Simulation summary

Crystal & Symmetry & Case & Method & Remark & Result & expt. \\
\hline
CaLa2Cu & P4mm, #99 & - & DFT-r2SCAN & - & magnetization 0.056 T; spin polarization ratio at the Fermi level -8 % & - \\
Na2NiNpO6 & I4/mmm, #139 & - & r2SCAN+U & - & formation energy per atom -2.1 eV per atom & - \\
Zn3S2Se & P63mc & at 2 GPa & DFT-HSE06 & - & computed direct band gap 2.898 eV; median energy of optical transitions 7.297 eV & - \\
wurtzite GaP & - & Se_Ga defect, x_Se = 4.17% & DFT-PBEsol & - & total spin moment ms of the cell 1 μ_B; maximum local spin moment 0.172 μ_B & - \\
KAlH4 & Pnma, #62 & - & DFT-HSE06 & - & computed Eg 6.2 eV & - \\
Zr2TaRu6Zn3 & Cmmm, #65 & - & PET-OMAD-S (machine-learned potential) & - & lowest optical phonon frequency at Γ (imaginary shown as negative) 89.68 cm⁻¹ & - \\
Pt7In & Fm-3m, #225 & neutral V_Pt defect & r2SCAN with the RPA's correction & - & V_Pt formation energy (RPA-corrected) 1.13 eV & - \\
Ho2Ni2In & Cmmm & - & DFT-r2SCAN & - & single-crystal elastic constant C11 119 GPa; single-crystal elastic constant C12 72.9 GPa; single-crystal elastic constant C13 76.6 GPa; single-crystal elastic constant C22 143 GPa; single-crystal elastic constant C23 54.3 GPa; single-crystal elastic constant C33 118 GPa & - \\
SnSeS & P63mc, #186 & - & r2SCAN+rVV10 shifted to the HSE06 gap & - & refractive index perpendicular to the c axis at 589 nm 3.34; refractive index at 589 nm for light polarized along c 3.26 & - \\
Sc4MgCuGa2 & R-3m, #166 & - & DFT-r2SCAN & - & avg. Bader charge (Sc) 1.36 e; avg. Bader charge (Mg) 1.20 e; avg. Bader charge (Cu) -1.61 e; avg. Bader charge (Ga) -2.52 e & - \\
In2SiF8 & C2/m, #12 & - & r2SCAN+rVV10 & - & computed Eg 2.5 eV & - \\
Cu2TiGa & Fm-3m, #225 & - & DFT-r2SCAN & - & unscreened Drude plasma frequency ħω_p 4.83 eV; lowest volume plasmon energy Ep 15.09 eV; interband threshold energy Eib 0.36 eV; αs (opaque sample) 52 %; luminous transmittance of a 10 nm thick film 38 %; average imaginary part of the interband relative permittivity (800–2500 nm) 14 & - \\
Ca6NiBi2 & P-62m, #189 & - & r2SCAN+rVV10 & - & E_above_hull 75 meV per atom; cohesive energy per atom 3.16 eV per atom; theoretical density 4.35 g/cm³; DFT+SOC formation energy -0.558 eV per atom & - \\
o-Ni4B3 & - & temperature: 300 K & DFT-r2SCAN & metallic, and in good metals electrons carry most of the heat; the lattice part leaves out scattering by electrons, so may be too high & lattice thermal conductivity along the a axis 6.9 W m-1 K-1; κ_lat (b axis) 9.7 W m-1 K-1; κL along c 8.1 W m-1 K-1 & - \\
Ba2SrPuO6 & P21/c, #14 & - & DFT-r2SCAN & - & E_above_hull 0.0 meV per atom; cohesive energy per atom 5.69 eV per atom; theoretical density 6.80 g/cm³; DFT+SOC formation energy -3.122 eV per atom & Ba2SrPuO6 (phase not stated): formation enthalpy -3023.3 kJ/mol (single crystal, 298.15 K) \\
MnVSe3 & Pm & - & DFT-HSE06 & - & maximum local spin moment 4.028 μ_B & - \\
Gd2Si2O7 & Pnma & - & DFT-r2SCAN & - & per-atom electron population of the occupied O(2p) states 5.0; VBM-referenced center of mass of the occupied O 2p partial DOS -2.26 eV & - \\
HgHF3 & P21/c, #14 & - & DFT-r2SCAN & - & E_above_hull 23 meV per atom; cohesive energy per atom 2.69 eV per atom; theoretical density 6.94 g/cm³; DFT+SOC formation energy -1.592 eV per atom & - \\
Cs2CeUSe6 & Fm-3m, #225 & - & r2SCAN+rVV10 & - & net spin moment 0.0 μ_B/atom & - \\
ScIrCl6 & C2, #5 & - & r2SCAN+rVV10 & - & E_above_hull 18 meV per atom; cohesive energy per atom 4.08 eV per atom; theoretical density 4.01 g/cm³; DFT+SOC formation energy -1.628 eV per atom & - \\
Ca8As5Br & I-4, #82 & - & r2SCAN+rVV10 & - & average QTAIM atomic volume of Ca 14.7 Å3; average QTAIM atomic volume of As 40.6 Å3; average QTAIM atomic volume of Br 35.6 Å3 & - \\
RaSb2O6 & P-31m, #162 & - & DFT-PBEsol & - & bulk modulus B 92 GPa & - \\
FeSi4P4 & P1 & holes & HSE06 + spin-orbit coupling & - & Seebeck coefficient at 600 K and a carrier concentration of 1e+18 cm⁻³ 619 uV/K; Seebeck coefficient at 600 K and a carrier concentration of 1e+19 cm⁻³ 423 uV/K; Seebeck coefficient at 600 K and a carrier concentration of 1e+20 cm⁻³ 244 uV/K; Seebeck coefficient at 600 K and a carrier concentration of 1e+21 cm⁻³ 127 uV/K & - \\
Ba2NiAgAs2 & P-6m2, #187 & - & DFT-PBEsol & - & elastic stiffness coefficient c33 86.20 GPa; elastic stiffness coefficient c44 29.78 GPa; intraband plasma frequency ωp (E ∥ ab) 3.691 eV; direction-averaged ρλ 28.01 10⁻¹⁶ Ω m²; ρλ perpendicular to the c-axis 18.93 10⁻¹⁶ Ω m²; νH 0.287 & - \\